Simulation summary

| formula | space group | method | result |
|---|---|---|---|
| RbAuTe | P63/mmc | r²SCAN+rVV10 | volume of the conventional unit cell 197.5 Å³; number of formula units Z 2; volume per atom 32.92 Å³ |
| CoPdPt2O6 | No. 65 | r²SCAN+U | cell volume (20 atoms) 222.2 Å³; volume per atom 11.11 Å³ |
| ordered Mg0.5Cd0.25Zn0.25Te | No. 25 | PBEsol+U | volume of the conventional unit cell (8 atoms) 256.0 Å³ |
| A15 W3Si | No. 223 | r²SCAN | unit-cell volume 118.6 Å³; number of atoms in the cell 8; volume per atom 14.83 Å³ |
| AlB3N4 | No. 12 | rVV10 | unit-cell volume 298.2 Å³; number of formula units Z 4; volume per atom 9.319 Å³ |
| EuSO4 | No. 62 | r²SCAN | volume of the conventional unit cell (24 atoms) 307.2 Å³ |
| NbS2 | No. 40 | r²SCAN+rVV10 | volume of the unit cell (Z = 28) 1718 Å³ |
| Mg2ScTaO6 | No. 2 | r²SCAN+rVV10 | unit-cell volume 227.6 Å³; number of atoms in the cell 20 |
| LaNi4Au8 | No. 139 | r²SCAN | unit-cell volume 432.1 Å³; number of atoms in the cell 26; volume per atom 16.62 Å³ |
| Li3TaO4 | No. 62 | HSE06 | cell volume V 374.1 Å³; number of atoms in the cell 32; volume per atom 11.69 Å³ |
| Nb2PtSe7 | No. 12 | r²SCAN+D4 | unit-cell volume (Z = 4) 899.2 Å³ |
| Si24O48(O2) | No. 160 | r²SCAN | unit cell volume (hexagonal axes, 222 atoms) 5035 Å³; volume per atom 22.68 Å³ |
| Au5Ga2Ge2 | No. 12 | PBEsol | cell volume V (18 atoms) 345.4 Å³ |
| Pb7Ga2 | No. 162 | optB86b-vdW | cell volume V 257.8 Å³; number of atoms in the cell 9 |
| CaB5O7F3 | No. 36 | r²SCAN | unit-cell volume 659.2 Å³; number of formula units Z 4 |
| Pt7Ag | No. 225 | r²SCAN | cell volume V (32 atoms) 493.7 Å³ |
| BiPS4 | No. 73 | HSE06+D3 | cell volume V 2176 Å³; number of atoms in the cell 96 |
| ZnWSiN4 | No. 33 | r²SCAN | unit cell volume 361.8 Å³; number of formula units Z 4 |
| TiTaO4 | No. 113 | PBEsol | unit-cell volume 134.1 Å³; number of formula units Z 2 |
| MnCoPdNi | No. 25 | MACE-MPA-0 (machine-learned potential) | unit cell volume (4 atoms) 51.64 Å³ |
| CaTi2Se4 | No. 12 | r²SCAN | cell volume V 324.1 Å³; number of atoms in the cell 14 |
| D022-TiNi3 | - | LDA | unit cell volume 87.71 Å³; number of formula units Z 2 |
| FeCo3Ni4 | No. 71 | PET-OMat-S (machine-learned potential) | cell volume V (Z = 2) 174.4 Å³ |
| AsSe2 | No. 12 | r²SCAN+D3(BJ) | conventional cell volume 593.0 Å³; number of formula units Z 8; volume per atom 24.71 Å³ |
| Pb3ZnSe4 | No. 156 | PET-OMAD-S (machine-learned potential) | volume of the unit cell 260.3 Å³; number of formula units Z 1 |
| NaTcO3 | Pnma | PBE | unit cell volume (20 atoms) 226.6 Å³ |
| Os4AlSi3 | No. 146 | r²SCAN | unit-cell volume (hexagonal axes, Z = 3) 322.8 Å³; volume per atom 13.45 Å³ |
| YAlO3 | No. 155 | PBE | cell volume (hexagonal axes, 30 atoms) 349.8 Å³ |
| V2Al | I4/mcm | SOGGA | volume of the conventional unit cell 168.6 Å³; number of atoms in the cell 12; volume per atom 14.05 Å³ |
| CeAg2S3 | No. 65 | r²SCAN | unit cell volume (12 atoms) 276.0 Å³ |
| KFeO2 | No. 33 | r²SCAN+U | cell volume (Z = 4) 257.4 Å³ |
| Y2Be3N4 | No. 69 | r²SCAN | unit cell volume 397.1 Å³; number of formula units Z 4 |